Computed values

crystal	symmetry	method	refractive index at long wavelengths	electronic permittivity	refractive index at 589 nm	birefringence at long wavelengths	birefringence at 589 nm	onset of direct absorption at 1 per μm [eV]
Ba2Mg12Ge7	P-3	r2SCAN shifted to the HSE06 gap	4.46	19.9	5.18	0.166	0.002	0.69